First-principles data

## O2ScY (R-3m)
DFT (r2SCAN) results
volume of the unit cell (hexagonal axes): 200.5 Å³
number of formula units Z: 3

## Cd4Ni2Pd (I4/mmm)
DFT (r2SCAN) results
unit cell volume (14 atoms): 228.4 Å³

## fcc Ti
DFT (PBEsol) results
cell volume: 66.68 Å³
number of atoms in the cell: 4
volume per atom: 16.67 Å³

## purple gold (Al2Au)
optPBE-vdW results
unit cell volume (Z = 4): 224.2 Å³

## Ni6Se2Si (I4mm)
DFT (r2SCAN) results
cell volume: 229.9 Å³
number of formula units Z: 2

## Ag2CoF5 (C2/c)
DFT (PBEsol) results
conventional cell volume (Z = 4): 408.6 Å³
volume per atom: 12.77 Å³

## Ta2NbMo3 (P4/mmm)
hybrid DFT (HSE06) results
volume of the conventional unit cell: 98.86 Å³
number of atoms in the cell: 6

## rock-salt TiN (Fm-3m)
GFN1-xTB (tight binding) results
volume of the unit cell: 73.50 Å³
number of formula units Z: 4

## CuZn5 (R32)
DFT (r2SCAN) results
conventional cell volume (hexagonal axes, 18 atoms): 241.2 Å³

## FePdNi (Amm2)
PET-OMat-S (machine-learned potential) results
conventional cell volume: 153.6 Å³
number of atoms in the cell: 12
volume per atom: 12.80 Å³

## Heusler Co2GaMn
PET-OMat-S (machine-learned potential) results
unit cell volume (16 atoms): 184.3 Å³
volume per atom: 11.52 Å³

## AlDyPt (Pnma)
DFT (r2SCAN) results
cell volume: 233.4 Å³
number of atoms in the cell: 12